| Crystal | Symmetry | Case | Method | Refractive index at 589 nm with excitons |
|---|---|---|---|---|
| YZrNO2 | I212121, no. 24 | at 8 GPa | HSE06+BSE | 2.450 |
| KAlS2 | Ama2, no. 40 | - | HSE06+BSE | 2.014 |